We ran r2SCAN+rVV10 on CuZr<sub>5</sub>Sb<sub>3</sub> (P6<sub>3</sub>/mcm) and found that its unit-cell volume (Z = 2) is 370.3 Å³.
When Zr<sub>2</sub>N<sub>2</sub>Te (P6<sub>3</sub>/mmc) is calculated with PBEsol, the unit-cell volume (10 atoms) is 163.1 Å³.
When Ir<sub>3</sub>ErSi<sub>2</sub> (Imma) is calculated with PBE, the unit-cell volume is 387.1 Å³ and the number of atoms in the cell is 24.
We ran PET-OMat-S (machine-learned potential) on Al<sub>2</sub>GaP<sub>2</sub>As (Cm) and found that its unit-cell volume is 260.8 Å³ and its number of atoms in the cell is 12.
When ScAg<sub>2</sub>YO<sub>4</sub> (R-3m) is calculated with r2SCAN, the unit-cell volume (hexagonal axes, Z = 3) is 345.4 Å³.
We ran r2SCAN on Sn<sub>2</sub>Ge<sub>5</sub>Pb (R3m) and found that its unit-cell volume (hexagonal axes) is 673.1 Å³, its number of formula units Z is 3 and its volume per atom is 28.04 Å³.
When PbCa<sub>2</sub>SrTe<sub>3</sub>Se (Pm) is calculated with PET-MAD-S 1.6 (machine-learned potential), the unit-cell volume (Z = 1) is 262.8 Å³.
When Si<sub>2</sub>CO<sub>6</sub> (C2) is calculated with PBE, the unit-cell volume is 193.0 Å³, the number of atoms in the cell is 18 and the volume per atom is 10.72 Å³.
We ran r2SCAN on Mg<sub>3</sub>Tb<sub>2</sub>Si<sub>3</sub>O<sub>12</sub> (Iba2) and found that its unit-cell volume is 1715 Å³ and its number of formula units Z is 8.
When lutetium monohydride (LuH) (Fm-3m) is calculated with r2SCAN, the unit-cell volume (Z = 4) is 107.9 Å³.
We ran r2SCAN on Ba2Mg4CoPt (Pm) (remark: doubtful) and found that its unit-cell volume is 655.7 Å³, its number of atoms in the cell is 24 and its volume per atom is 27.32 Å³.
When fcc ruthenium metal is calculated with LDA, the unit-cell volume (4 atoms) is 52.35 Å³.
We ran PBE on PdCoRu<sub>2</sub>Si<sub>8</sub> (R-3m) and found that its unit-cell volume (hexagonal axes) is 534.0 Å³ and its number of formula units Z is 3.
When Zr<sub>3</sub>I<sub>2</sub>Br<sub>4</sub> (Cm) is calculated with rev-vdW-DF2, the unit-cell volume is 485.6 Å³, the number of formula units Z is 2 and the volume per atom is 26.98 Å³.
We ran PBEsol on NaCl-type lithium iodide and found that its unit-cell volume (8 atoms) is 205.6 Å³.
We ran HISS on BaGa3Mg (I4mm) and found that its unit-cell volume (10 atoms) is 239.0 Å³.
We ran PET-OMat-S (machine-learned potential) on RhCu2Ag (P2/m) and found that its unit-cell volume (Z = 1) is 56.03 Å³.
When mercuric telluride (HgTe) (F-43m) is calculated with SOGGA, the unit-cell volume is 272.9 Å³ and the number of atoms in the cell is 8.
We ran r2SCAN on Ca5MgIn4 (P4/mmm) and found that its unit-cell volume (10 atoms) is 288.0 Å³.
We ran r2SCAN+rVV10 on K2AcSbTe4 (P2/m) and found that its unit-cell volume (Z = 1) is 305.1 Å³ and its volume per atom is 38.14 Å³.
When TiHfSi<sub>2</sub> (Pmn2<sub>1</sub>) is calculated with r2SCAN, the unit-cell volume is 126.7 Å³ and the number of formula units Z is 2.
We ran r2SCAN+rVV10 on Cs3Ag2Br2Cl3 (I4/mmm) and found that its unit-cell volume is 720.0 Å³ and its number of formula units Z is 2.
When GeTeO<sub>4</sub> (P2<sub>1</sub>/m) is calculated with r2SCAN+rVV10, the unit-cell volume (12 atoms) is 170.3 Å³ and the volume per atom is 14.19 Å³.
When SiGe<sub>5</sub> (P2<sub>1</sub>) is calculated with RPBE, the unit-cell volume (12 atoms) is 259.4 Å³ and the volume per atom is 21.62 Å³.
We ran PET-OMAD-S (machine-learned potential) on NbTi<sub>2</sub>C<sub>2</sub>N (I4mm) and found that its unit-cell volume is 121.4 Å³ and its number of atoms in the cell is 12.
We ran PET-OMat-S+D3(BJ) (machine-learned potential) on La<sub>8</sub>Te<sub>3</sub>S<sub>9</sub> (C2) and found that its unit-cell volume (40 atoms) is 1285 Å³ and its volume per atom is 32.14 Å³.
When PdIr<sub>2</sub> (I4/mmm) is calculated with PET-OMAD-S (machine-learned potential), the unit-cell volume is 85.25 Å³ and the number of atoms in the cell is 6.
We ran r2SCAN+rVV10 on KCs<sub>3</sub>Sb<sub>2</sub>O<sub>5</sub> (Cm) and found that its unit-cell volume (22 atoms) is 541.4 Å³.
We ran HSE06 on titanium(II) sulfide (TiS) (Cmcm) and found that its unit-cell volume (Z = 4) is 115.3 Å³.
We ran r2SCAN+D3(BJ) on MoTa<sub>7</sub>Nb (Imm2) and found that its unit-cell volume (18 atoms) is 314.6 Å³.
We ran r2SCAN+rVV10 on In<sub>2</sub>Cu<sub>2</sub>Te<sub>3</sub>S (C2) and found that its unit-cell volume is 437.6 Å³ and its number of formula units Z is 2.
When AgAlSe2 (P3m1) is calculated with HSE06, the unit-cell volume is 85.64 Å³, the number of atoms in the cell is 4 and the volume per atom is 21.41 Å³.